Simulation summary

Sr5As2 (C2/c) / r2SCAN+rVV10 / As 4s electron count per atom (filled states): 1.8 / mean energy of the filled arsenic 4s states measured from the Fermi level: -10.64 eV / As 4p electron count per atom (filled states): 4.9 / mean energy of the filled arsenic 4p states measured from the Fermi level: -2.64 eV
Rh3K8O8 (C2/m) / r²SCAN / K 3p electron count per atom (filled states): 6.0 / mean energy of the filled potassium 3p states measured from the Fermi level: -13.81 eV / Rh 4d electron count per atom (filled states): 7.4 / mean energy of the filled rhodium 4d states measured from the Fermi level: -2.81 eV / O 2p electron count per atom (filled states): 5.0 / mean energy of the filled oxygen 2p states measured from the Fermi level: -3.59 eV
SnAl2Ga3La3O14 (P321) / r²SCAN / Ga 4p electron count per atom (filled states): 0.8 / Ga 4p-band center vs. VBM (occupied states): -2.96 eV / Al 3p electron count per atom (filled states): 0.6 / Al 3p-band center vs. VBM (occupied states): -2.57 eV / Sn 5s electron count per atom (filled states): 0.6 / Sn 5s-band center vs. VBM (occupied states): -5.77 eV
C16H8In2O10 (I4_122) / r2SCAN+rVV10 / C 2p electron count per atom (filled states): 2.6 / C 2p-band center vs. VBM (occupied states): -4.67 eV / O 2p electron count per atom (filled states): 4.7 / O 2p-band center vs. VBM (occupied states): -3.24 eV
La2PdPt4As3 (P-4m2) / r²SCAN / Pt 5d electron count per atom (filled states): 8.9 / mean energy of the filled platinum 5d states measured from the Fermi level: -3.65 eV / As 4s electron count per atom (filled states): 1.6 / mean energy of the filled arsenic 4s states measured from the Fermi level: -12.03 eV / As 4p electron count per atom (filled states): 3.5 / mean energy of the filled arsenic 4p states measured from the Fermi level: -4.56 eV
Ag2Ta2P6O21 (P6_3/m) / r²SCAN / O 2p electron count per atom (filled states): 4.8 / O 2p-band center vs. VBM (occupied states): -4.81 eV
Cr4Cs2O13 (P2_1/c) / r²SCAN / Cs 5p electron count per atom (filled states): 6.0 / Cs 5p-band center vs. VBM (occupied states): -5.44 eV / Cr 3d electron count per atom (filled states): 3.9 / Cr 3d-band center vs. VBM (occupied states): -3.80 eV / O 2p electron count per atom (filled states): 4.6 / O 2p-band center vs. VBM (occupied states): -2.36 eV
C10H9ClO3 (P-1) / r2SCAN+rVV10 / C 2p electron count per atom (filled states): 2.7 / C 2p-band center vs. VBM (occupied states): -5.01 eV / H 1s electron count per atom (filled states): 0.6 / H 1s-band center vs. VBM (occupied states): -5.99 eV / O 2p electron count per atom (filled states): 4.6 / O 2p-band center vs. VBM (occupied states): -4.86 eV
InAuAgPd (F-43m) / r²SCAN / Pd 4d electron count per atom (filled states): 9.5 / mean energy of the filled palladium 4d states measured from the Fermi level: -2.68 eV / Ag 4d electron count per atom (filled states): 9.8 / mean energy of the filled silver 4d states measured from the Fermi level: -4.79 eV / Au 5d electron count per atom (filled states): 9.7 / mean energy of the filled gold 5d states measured from the Fermi level: -4.92 eV
C6H11N3O6 (P-1) / r2SCAN+rVV10 / C 2p electron count per atom (filled states): 2.7 / C 2p-band center vs. VBM (occupied states): -5.42 eV / H 1s electron count per atom (filled states): 0.6 / H 1s-band center vs. VBM (occupied states): -5.87 eV / O 2p electron count per atom (filled states): 4.7 / O 2p-band center vs. VBM (occupied states): -3.53 eV
InHf2N (P6_3/mmc) / r²SCAN / Hf 5d electron count per atom (filled states): 2.8 / mean energy of the filled hafnium 5d states measured from the Fermi level: -3.07 eV / In 5s electron count per atom (filled states): 1.1 / mean energy of the filled indium 5s states measured from the Fermi level: -6.03 eV / In 5p electron count per atom (filled states): 2.2 / mean energy of the filled indium 5p states measured from the Fermi level: -3.23 eV
GaY5Se4 (I4/m) / r²SCAN / Y 4d electron count per atom (filled states): 2.1 / Ga 4s electron count per atom (filled states): 1.2 / mean energy of the filled gallium 4s states measured from the Fermi level: -6.32 eV / Ga 4p electron count per atom (filled states): 2.6 / mean energy of the filled gallium 4p states measured from the Fermi level: -1.41 eV / Se 4p electron count per atom (filled states): 4.6
Sn2AlAgBa (I-4m2) / r²SCAN / Sn 5s electron count per atom (filled states): 1.4 / mean energy of the filled tin 5s states measured from the Fermi level: -7.94 eV / Sn 5p electron count per atom (filled states): 3.3 / mean energy of the filled tin 5p states measured from the Fermi level: -2.92 eV
Rb2Mg(SeO4)2·6H2O (P21/c) / r²SCAN / O 2p electron count per atom (filled states): 5.0 / O 2p-band center vs. VBM (occupied states): -2.27 eV
Ca4N4Se (Pnma) / r²SCAN / N 2p electron count per atom (filled states): 4.0 / mean energy of the filled nitrogen 2p states measured from the Fermi level: -4.91 eV / Se 4p electron count per atom (filled states): 5.4 / mean energy of the filled selenium 4p states measured from the Fermi level: -3.36 eV
Sn3PtV12 (Pmmm) / r²SCAN / V 3d electron count per atom (filled states): 4.0 / mean energy of the filled vanadium 3d states measured from the Fermi level: -1.53 eV / Pt 5d electron count per atom (filled states): 8.8 / mean energy of the filled platinum 5d states measured from the Fermi level: -4.48 eV / Sn 5s electron count per atom (filled states): 1.3 / mean energy of the filled tin 5s states measured from the Fermi level: -8.65 eV
Sc2Au2SnSi (Pm) / r²SCAN / Sc 3d electron count per atom (filled states): 1.9 / Sc 3d-band center vs. VBM (occupied states): -2.52 eV / Au 5d electron count per atom (filled states): 9.5 / Au 5d-band center vs. VBM (occupied states): -5.87 eV / Sn 5s electron count per atom (filled states): 1.5 / Sn 5s-band center vs. VBM (occupied states): -7.88 eV
Bi2Sn2Y5 (Cmce) / r2SCAN+rVV10 / Y 4d electron count per atom (filled states): 2.0 / mean energy of the filled yttrium 4d states measured from the Fermi level: -2.21 eV / Sn 5s electron count per atom (filled states): 1.3 / mean energy of the filled tin 5s states measured from the Fermi level: -7.76 eV / Sn 5p electron count per atom (filled states): 3.1 / mean energy of the filled tin 5p states measured from the Fermi level: -2.40 eV
Zn3AgRb4F12 (Im-3m) / r²SCAN / F 2p electron count per atom (filled states): 5.8 / mean energy of the filled fluorine 2p states measured from the Fermi level: -3.21 eV
MoZr4C5 (R-3m) / r²SCAN / Zr 4d electron count per atom (filled states): 2.8 / Mo 4d electron count per atom (filled states): 4.8 / C 2p electron count per atom (filled states): 3.3 / mean energy of the filled carbon 2p states measured from the Fermi level: -3.19 eV
AlCu2Y (Fm-3m) / r²SCAN / Y 4d electron count per atom (filled states): 2.6 / mean energy of the filled yttrium 4d states measured from the Fermi level: -2.36 eV / Cu 3d electron count per atom (filled states): 9.7 / mean energy of the filled copper 3d states measured from the Fermi level: -3.10 eV / Al 3p electron count per atom (filled states): 2.6 / mean energy of the filled aluminum 3p states measured from the Fermi level: -2.49 eV
SnIn4Mg3 (C2/m) / r²SCAN / Sn 5p electron count per atom (filled states): 3.3 / mean energy of the filled tin 5p states measured from the Fermi level: -2.97 eV
Nb6FeRu5 (C2/m) / r²SCAN / Nb 4d electron count per atom (filled states): 4.1 / mean energy of the filled niobium 4d states measured from the Fermi level: -3.19 eV / Fe 3d electron count per atom (filled states): 6.8 / mean energy of the filled iron 3d states measured from the Fermi level: -2.57 eV / Ru 4d electron count per atom (filled states): 7.2 / mean energy of the filled ruthenium 4d states measured from the Fermi level: -3.40 eV
SrTeSe2 (P1) / r2SCAN+rVV10 / Te 5s electron count per atom (filled states): 1.9 / Te 5s-band center vs. VBM (occupied states): -11.29 eV / Te 5p electron count per atom (filled states): 3.9 / Te 5p-band center vs. VBM (occupied states): -3.19 eV / Se 4p electron count per atom (filled states): 4.8 / Se 4p-band center vs. VBM (occupied states): -2.73 eV
Sc6GeTe3Se2 (C2/m) / r²SCAN / Sc 3d electron count per atom (filled states): 1.9 / mean energy of the filled scandium 3d states measured from the Fermi level: -2.83 eV / Ge 4s electron count per atom (filled states): 1.4 / mean energy of the filled germanium 4s states measured from the Fermi level: -9.08 eV / Ge 4p electron count per atom (filled states): 3.4 / mean energy of the filled germanium 4p states measured from the Fermi level: -2.50 eV
Zr6CN3 (R3) / r²SCAN / Zr 4d electron count per atom (filled states): 2.7 / mean energy of the filled zirconium 4d states measured from the Fermi level: -2.34 eV / C 2p electron count per atom (filled states): 3.3 / mean energy of the filled carbon 2p states measured from the Fermi level: -3.04 eV / N 2p electron count per atom (filled states): 4.1 / mean energy of the filled nitrogen 2p states measured from the Fermi level: -4.47 eV
La3PO3 (C2/m) / r²SCAN / O 2p electron count per atom (filled states): 4.7 / O 2p-band center vs. VBM (occupied states): -3.99 eV
C16H28Cl2Pt (P-1) / r2SCAN+rVV10 / Pt 5d electron count per atom (filled states): 8.5 / Pt 5d-band center vs. VBM (occupied states): -1.99 eV / C 2p electron count per atom (filled states): 3.2 / H 1s electron count per atom (filled states): 0.7 / H 1s-band center vs. VBM (occupied states): -4.71 eV / Cl 3p electron count per atom (filled states): 5.5
ScAu2In (P4/mmm) / r²SCAN / Sc 3d electron count per atom (filled states): 1.9 / mean energy of the filled scandium 3d states measured from the Fermi level: -2.84 eV / Au 5d electron count per atom (filled states): 9.6 / mean energy of the filled gold 5d states measured from the Fermi level: -5.17 eV / In 5s electron count per atom (filled states): 1.4 / mean energy of the filled indium 5s states measured from the Fermi level: -5.50 eV
BaPtAs (P-6m2) / r2SCAN+rVV10 / Ba 5p electron count per atom (filled states): 6.0 / mean energy of the filled barium 5p states measured from the Fermi level: -13.13 eV / Pt 5d electron count per atom (filled states): 9.2 / mean energy of the filled platinum 5d states measured from the Fermi level: -2.88 eV / As 4s electron count per atom (filled states): 1.7 / mean energy of the filled arsenic 4s states measured from the Fermi level: -10.85 eV
rhombohedral C3H9In / r2SCAN+rVV10 / In 5s electron count per atom (filled states): 0.9 / In 5s-band center vs. VBM (occupied states): -3.74 eV / In 5p electron count per atom (filled states): 1.2 / C 2p electron count per atom (filled states): 3.7 / C 2p-band center vs. VBM (occupied states): -3.23 eV / H 1s electron count per atom (filled states): 0.8
Y2Ni6SiB (R-3m) / r²SCAN / Y 4d electron count per atom (filled states): 2.1 / mean energy of the filled yttrium 4d states measured from the Fermi level: -2.73 eV / Ni 3d electron count per atom (filled states): 8.9 / mean energy of the filled nickel 3d states measured from the Fermi level: -2.21 eV / Si 3p electron count per atom (filled states): 3.2 / mean energy of the filled silicon 3p states measured from the Fermi level: -3.95 eV